DFT results

| formula | symmetry | case | functional | remark | result |
|---|---|---|---|---|---|
| wurtzstannite Cu₂ZnSnS₄ | - | copper-site erbium, defect formation energy minimized over growth conditions | r2SCAN with HSE06 band edges | further charges may be stable | E_form (EF at midgap) 2.29 eV |
| Sr₃MgPtO₆ | R-3c | strontium-site lithium | r2SCAN with HSE06 band edges | further charges may be stable | no. of unpaired e⁻ (charge 0) 1; no. of unpaired e⁻ (charge -1) 0.00 |
| ordered CdTe₀.₂Se₀.₈ | I-4m2 | - | r²SCAN | - | average volume per atom 30.1 Å3/atom |
| Ga5AlSb4As2 | P3m1 | - | MACE-MPA-0 (machine-learned potential) | - | K0 42 GPa |
| MnZn2CoSe4 | P-42m | -0.75% uniaxial strain along [001] | HSE06 | - | calculated band gap 1.84 eV |
| La₆Ir₂C | P2₁/c | - | r²SCAN | - | ρλ product along the least favorable axis 40.1 ×10⁻¹⁶ Ω m² |
| C₁₂H₁₀Li₂O₆ | C2/c | - | r2SCAN+rVV10 | - | average Bader charge of Li 0.91 e; average Bader charge of H 0.30 e; average Bader charge of C 0.26 e; average Bader charge of O -1.32 e |
| Sr₂MnHfO₆ | C2/m | - | HSE06 | - | calculated minimum vertical gap between the valence and conduction bands 3.48 eV; calculated band gap including spin-orbit coupling 3.48 eV |
| Hf₃Ni₄Sb₂As₂ | I-42m | - | r²SCAN | - | effective mass of holes in the a–b plane 0.85 m₀; effective mass of holes in the c direction 0.89 m₀ |
| Er₅Ga₃ | P6₃/mcm | - | r²SCAN | - | electric field gradient (EFG) Vzz at gallium nuclei 6.74 ×10²¹ V/m²; quadrupole asymmetry parameter for gallium 0.25; Ga quadrupolar coupling constant CQ (absolute value) 27.9 MHz; Ga NQR frequency ν_NQR (highest line) 14.1 MHz |
| CuMg₃Hg₁₂S₁₆(321) slab | I-43m | - | r2SCAN+rVV10 | - | surface energy γ 0.52 J/m^2 |
| Y₄Ni₂GaGe₄ | C2/m | - | r²SCAN | - | mass density 6.50 g/cm³; energy relative to the most stable decomposition products 12 meV atom⁻¹; cohesive energy 4.86 eV atom⁻¹; D(EF) 0.32 per eV per atom |
| La5O2NS4 | C2/m | O vacancy, site 4i at 0.5 0 0.09 | HSE06 | further charges may be stable | charge-state transition level (+1/+2) referenced to the VBM 1.38 eV; charge-state transition level (+1/+2) under the CBM 0.89 eV; charge-state transition level (0/+1) referenced to the VBM 2.19 eV; donor ionization energy (0/+1) 0.09 eV |
| Ag₂Cr₃TaS₈ | P2/m | - | HSE06 | - | calculated minimum vertical gap between the valence and conduction bands 1.38 eV; calculated band gap including spin-orbit coupling 1.35 eV |
| Tl₂WOCl₅ | I4mm | - | HSE06 | - | calculated band gap 2.48 eV |
| rhombohedral Bi₂Te₃ | - | electrons as charge carriers | HSE06 + SOC | - | absolute Seebeck coefficient S(T = 600 K) at doping level N = 1e+19 cm⁻³ -71 μV K⁻¹; absolute Seebeck coefficient S(T = 600 K) at doping level N = 1e+20 cm⁻³ -87 μV K⁻¹ |
| rutile (TiO₂) | - | native titanium interstitial | r2SCAN with HSE06 band edges | further charges may be stable | charge-state transition level (+3/+4) referenced to the VBM 2.72 eV; charge-state transition level (+3/+4) under the CBM 0.66 eV; charge-state transition level (+2/+3) referenced to the VBM 2.79 eV; charge-state transition level (+2/+3) under the CBM 0.60 eV |
| NpO₂F₂ | R-3m | two-dimensional structure, 2 layers thick | rVV10 | - | E_vac − E_CBM 7.13 eV |
| BiScSeTe₂ | R-3m | - | rVV10 | - | wavenumber of the lowest-lying optical phonon at the Brillouin zone centre (negative if imaginary) 16.19 cm^-1 |
| RaHBr | P4/nmm | - | r2SCAN+rVV10 | - | ab-plane effective electron mass 0.43 m₀; electron effective mass me* along the c direction 0.73 m₀ |
| AuIn7 | Fm-3m | - | r²SCAN | - | orbital-resolved DOS at EF for Au 5d (eV⁻¹ per Au atom) 0.079; orbital-resolved DOS at EF for In 5s (eV⁻¹ per In atom) 0.12; orbital-resolved DOS at EF for In 5p (eV⁻¹ per In atom) 0.26 |
| AgAl3As2Se2 | P-4m2 | Sr on Ag's site | HSE06 | - | charge-state transition level (0/+1) referenced to the VBM 2.03 eV; donor ionization energy (0/+1) 0.03 eV |
| BaPtO₃ | P6₃mc | - | LDA | doubtful | conduction-band effective mass 1.41 m₀ |
| ordered Ga₂GeSe₀.₅S₀.₅ | I-4 | - | r²SCAN | - | heat of formation -0.37 eV atom⁻¹ |